Simulation summary

BiSb6 (C2/m)
functional: WC
unit cell volume (Z = 2): 420.5 Å³
volume per atom: 30.03 Å³

Ta3VCu2 (Amm2)
functional: BEEF-vdW
unit cell volume: 188.2 Å³
number of formula units Z: 2

HfRuBe2 (Cmcm)
functional: DFT (r2SCAN)
unit cell volume: 205.1 Å³
number of atoms in the cell: 16
volume per atom: 12.82 Å³

Cd4SSe2Te (Pmm2)
functional: PET-OMAD-S+D3(BJ) (machine-learned potential)
unit cell volume (8 atoms): 221.9 Å³

ThSi2-type BaGe2
functional: DFT (r2SCAN)
unit cell volume: 338.6 Å³
number of atoms in the cell: 12
volume per atom: 28.22 Å³

RuCo5Cu (P-6m2)
functional: DFT (PBE)
unit cell volume: 161.4 Å³
number of formula units Z: 2

VW3B8 (P6/mmm)
functional: MACE-MPA-0 (machine-learned potential)
unit cell volume: 102.0 Å³
number of atoms in the cell: 12

K2TlSbTe4 (I-42m)
functional: r2SCAN+rVV10
unit cell volume (Z = 2): 579.0 Å³
volume per atom: 36.19 Å³

Zn6P3BrCl2 (P31m)
functional: PBE+D3(BJ)
unit cell volume (Z = 1): 271.2 Å³

Ba2IrGa (R3m)
functional: DFT (PBEsol)
unit cell volume (hexagonal axes): 425.1 Å³
number of formula units Z: 3
volume per atom: 35.42 Å³

BaCdAsF (P4/nmm)
functional: PET-MAD-S 1.6 (machine-learned potential)
unit cell volume (8 atoms): 187.7 Å³

Li3PO4 (P-43m)
functional: vdW-DF2
unit cell volume: 81.02 Å³
number of atoms in the cell: 8
volume per atom: 10.13 Å³

VB2 (R-3m)
functional: DFT (r2SCAN)
unit cell volume (hexagonal axes, 18 atoms): 149.0 Å³

rock-salt InN (Fm-3m)
functional: DFT (PBEsol)
unit cell volume: 100.6 Å³
number of formula units Z: 4
volume per atom: 12.57 Å³

CuTi2Sb3 (P-4m2)
functional: DFT (PBEsol)
unit cell volume (6 atoms): 115.0 Å³

Th3Si2 (P4/mbm)
functional: DFT (r2SCAN)
unit cell volume (Z = 2): 257.2 Å³

Cd3Pt4Li (I4/mmm)
functional: hybrid DFT (HSE06)
unit cell volume (16 atoms): 260.6 Å³

Ba2MgF6 (Fm-3m)
functional: DFT (r2SCAN)
unit cell volume: 531.7 Å³
number of formula units Z: 4

CdHgZn2Te2Se2 (Pm)
functional: GAM
unit cell volume: 253.9 Å³
number of atoms in the cell: 8

PdNiGeSi (Pmc21)
functional: HISS
unit cell volume (Z = 2): 109.8 Å³

TaW3C2N2 (Cm)
functional: DFT (PBEsol)
unit cell volume (16 atoms): 165.3 Å³

ScLuO3 (R-3c)
functional: SevenNet-l3i5 (machine-learned potential)
unit cell volume (hexagonal axes): 401.9 Å³
number of formula units Z: 6

stillwellite-type PbBPO5
functional: DFT (r2SCAN)
unit cell volume: 285.4 Å³
number of atoms in the cell: 24
volume per atom: 11.89 Å³

Sc6RhTe2 (P-62m)
functional: DFT (r2SCAN)
unit cell volume: 198.5 Å³
number of atoms in the cell: 9